First-principles data

With r²SCAN, we obtain for Na3SbS3 (P213, no. 198) an elastic constant C11 of 42.7 GPa, an elastic constant C12 of 16.3 GPa and an elastic constant C44 of 13.1 GPa.

With r2SCAN+rVV10, we obtain for Sr5Se7 (P-1, no. 2) an E above hull of 121 meV atom⁻¹, a cohesive energy of the solid of 4.25 eV atom⁻¹ and a theoretical density of 4.37 g/cm³.

Calculations on Sc2Au3 (I4/mmm) with r²SCAN yield a Sc 3d partial density of states at the Fermi level per eV per Sc atom of 0.65 and an Au 5d partial density of states at the Fermi level per eV per Au atom of 0.054.

With r2SCAN+rVV10, we obtain for Ag2BiInS4 (Pmn21, no. 31) a vibrational contribution to the free energy at 50 K of 27 meV atom⁻¹, a vibrational contribution to the free energy at 100 K of 20 meV atom⁻¹, a vibrational contribution to the free energy at 200 K of -7 meV atom⁻¹, a vibrational contribution to the free energy at 298 K of -44 meV atom⁻¹, a vibrational contribution to the free energy at 600 K of -200 meV atom⁻¹ and a vibrational contribution to the free energy at 1000 K of -467 meV atom⁻¹.

Calculations on LaSe2S (Cmcm) with r2SCAN+rVV10 yield a N(EF) of 0.17 per eV per atom.

Calculations on holes in pyrite-type MgSe2 with HSE06 + spin-orbit coupling yield a Seebeck coefficient (1e+18 cm⁻³ doping, 900 K) of 741 μV/K, a Seebeck coefficient (1e+19 cm⁻³ doping, 900 K) of 543 μV/K, a Seebeck coefficient (1e+20 cm⁻³ doping, 900 K) of 345 μV/K and a Seebeck coefficient (1e+21 cm⁻³ doping, 900 K) of 151 μV/K.

With r2SCAN+U, we obtain for Sr4FeRuO8 (Cmmm, no. 65) a shear modulus of elasticity of 71.8 GPa, a Young's modulus (Y) of 182 GPa, a negative ratio of transverse to axial strain of 0.27, a theoretical density of 5.49 g/cm³, a hydrostatic bulk modulus of 131 GPa and a universal anisotropy of 0.04.

With GGA-PBEsol, we obtain for PdSbF6 (Fm-3m) a mean density of states in a window of roughly ±0.4 eV centred on EF of 0.375 states/eV per atom.

Calculations on the MoN/CdTe(110) contact with r2SCAN with HSE06 band edges (remark: this method failed a lab check: a barrier's change between two contacts on one III–V crystal; this method failed a lab check: a barrier's change between two nitrides or other such compounds on Si or Ge) yield an n-type barrier height of 0.52 eV and a p-type barrier height of 0.72 eV.

With r²SCAN, we obtain for amorphous Zr54Hf46 oxynitride with 42% N (remark: a learned potential made the glass) a static dielectric constant of 27.280.

With r²SCAN, we obtain for beta-LaB5O9 (for T = 600 K) a cubic anharmonic force as a percentage of the harmonic force at classical thermal displacements of 16, a Γ_4ph as a percentage of Γ_total for heat-carrying phonons of 12 and a tunnelling contribution as a percentage of thermal conductivity of 31.

Calculations on the point defect Br_Se in CsAs2Se3 (Pnma, no. 62) (Wyckoff 4c, x = 0.09, y = 0.25, z = 0.59) with DD-RSH-CAM yield a (0/+) defect level above the top of the valence band of 1.47 eV, a (0/+) defect level below the bottom of the conduction band of 0.88 eV, a (-/0) defect level above the top of the valence band of 1.54 eV and a (-/0) defect level below the bottom of the conduction band of 0.81 eV.

Calculations on Sc3NiSn2 (Pnma, no. 62) with r2SCAN+rVV10, from the optical spectrum yield a plasma frequency ωp of the free electrons of 1.47 eV.

Calculations on ordered RbSe0.5S0.5 (Cmcm, no. 63) with r2SCAN+rVV10 yield a formation energy from the elements of -1.08 eV atom⁻¹.

With PBEsol + spin-orbit coupling, we obtain for Y2Au (Pnma, no. 62) a plasma energy ħω_p along a of 2.4 eV, a b-axis plasma energy of 2.2 eV and a ħω_p,c of 2.0 eV.

With SCAN+rVV10, we obtain for In2SnTeO8 (Cmmm, no. 65) an average electron effective mass of 0.22 m₀.